At the PBEsol level, monoclinic wolframite-type CuWO4 (#13) shows a unit cell volume of 129.2 Å³ and a number of atoms in the cell of 12.

At the rVV10 level, tongbaite (Cr3C2) shows a unit cell volume (Z = 4) of 178.4 Å³.

At the r2SCAN+rVV10 level, RbCuSe4 (#19) shows a unit cell volume of 636.2 Å³ and a number of atoms in the cell of 24.

According to PBEsol, rock-salt InSe (Fm-3m) has a unit cell volume (8 atoms) of 195.5 Å³.

According to r2SCAN, Cu2MnTi3S8 (#166) has a unit cell volume (hexagonal axes, Z = 3) of 751.4 Å³ and a volume per atom of 17.89 Å³.

At the r2SCAN+SOC level, BaPdCuSi (#160) shows a unit cell volume (hexagonal axes, 12 atoms) of 265.8 Å³.

According to r2SCAN+rVV10, WMoSe4 (P-6m2) has a unit cell volume (6 atoms) of 124.0 Å³.

According to TM, FeSi-type CoSi has a unit cell volume (8 atoms) of 84.14 Å³.

According to r2SCAN, MnGa2BiO8 (Cmmm) has a unit cell volume of 255.6 Å³, a number of atoms in the cell of 24 and a volume per atom of 10.65 Å³.

According to PBEsol+D3(BJ), Bi2SeTe2 (#12) has a unit cell volume of 300.6 Å³ and a number of atoms in the cell of 10.

At the PBE level, Li4CaBi2 (#166) shows a unit cell volume (hexagonal axes) of 490.8 Å³ and a number of atoms in the cell of 21.

At the HSE06+D3 level, LiAu2TaS4 (P2/m) shows a unit cell volume (Z = 1) of 153.0 Å³ and a volume per atom of 19.12 Å³.

At the HSEsol level, Na4Li8Sn3Te12 (#5) shows a unit cell volume (54 atoms) of 1666 Å³.

According to PBEsol, SrCo3Rh2P2 (#8) has a unit cell volume (16 atoms) of 223.7 Å³ and a volume per atom of 13.98 Å³.

At the PET-OMat-S (machine-learned potential) level, Y3PdZn2 (#123) shows a unit cell volume (6 atoms) of 134.6 Å³.

At the PET-OMAD-S (machine-learned potential) level, HfWCN (#157) shows a unit cell volume (Z = 3) of 132.4 Å³.

At the vdW-DF-cx level, LaRuSi (#129) shows a unit cell volume (Z = 2) of 125.8 Å³ and a volume per atom of 20.97 Å³.

According to PET-OMat-S (machine-learned potential), MnRhPdGa (F-43m) has a unit cell volume (Z = 4) of 230.2 Å³.

According to HISS, Ti6InGaN2 (#225) has a unit cell volume (40 atoms) of 553.3 Å³.

At the r2SCAN level, Mn3NbO6 (#15) shows a unit cell volume of 920.8 Å³ and a number of formula units Z of 8.

At the r2SCAN+U level, MnV2O5 (#63) shows a unit cell volume of 422.1 Å³, a number of atoms in the cell of 32 and a volume per atom of 13.19 Å³.

At the vdW-DF2 level, SrCd4Se2S3 (#71) shows a unit cell volume (20 atoms) of 509.3 Å³ and a volume per atom of 25.46 Å³.

According to SevenNet-0 (machine-learned potential), Sr2CuFeO3S (#129) has a unit cell volume (16 atoms) of 245.0 Å³.

At the PET-MAD-S 1.6 (machine-learned potential) level, LaRhNP (#129) shows a unit cell volume (8 atoms) of 126.1 Å³ and a volume per atom of 15.76 Å³.